DFT results

Sn2GeSi3N8 (R3m) was studied in PET-MAD-S 1.6 (machine-learned potential), where its volume of the unit cell (hexagonal axes) equals 424.1 Å³ and its number of formula units Z equals 3.
HfTa2WPbB4 (Immm) was studied in DFT-r2SCAN, where its cell volume V equals 482.8 Å³ and its number of formula units Z equals 4.
YLu2F3Br6 (C2/m) was studied in r2SCAN+D3(BJ), where its conventional cell volume equals 665.2 Å³ and its number of atoms in the cell equals 24.
Ag2CdSiSeS3 (Cm) was studied in DFT-r2SCAN, where its cell volume equals 368.6 Å³ and its number of formula units Z equals 2.
Within DFT-PBE, Nb4Ru3 (R-3) is found to have a volume of the conventional unit cell (hexagonal axes) of 680.0 Å³ and a number of formula units Z of 6.
SnGeSi2O8 (C2/m) was studied in DFT-r2SCAN, where its volume of the unit cell (24 atoms) equals 220.6 Å³.
ZnCdS2O8 (Amm2) was studied in SevenNet-l3i5 (machine-learned potential), where its unit cell volume (24 atoms) equals 311.4 Å³.
Zn5CdTe5Se (Cm) was studied in DFT-HSE06, where its unit cell volume equals 696.4 Å³, its number of formula units Z equals 2 and its volume per atom equals 29.02 Å³.
HgMnAl4Se8 (F-43m) was studied in DFT-PBE (remark: not the ground state), where its cell volume equals 1297 Å³ and its number of formula units Z equals 4.
Hf3Re2In (P4/mmm) was studied in DFT-r2SCAN, where its unit cell volume (6 atoms) equals 113.2 Å³.
TmFe6Ga6 (Immm) was studied in DFT-r2SCAN, where its unit-cell volume equals 365.6 Å³ and its number of atoms in the cell equals 26.
Within r2SCAN+rVV10, AcC2 (I4/mmm) is found to have a cell volume V (Z = 2) of 112.9 Å³ and a volume per atom of 18.82 Å³.